Within DFT-HSE06, Ba2GaFe3O8 (P3) (remark: not the ground state) is found to have a magnetic moment of 15.00 μB per formula unit. VNi2Be (P4/mmm) was studied in DFT-r2SCAN, where its total magnetic moment equals 0.00 μB per formula unit. Within r2SCAN+rVV10, 2H-LiNbS<sub>2</sub> is found to have a net moment per formula unit of 0.00 μB. Within r2SCAN+U, KGdCuO<sub>3</sub> (C2/m) is found to have a net moment per formula unit of 0.00 μB.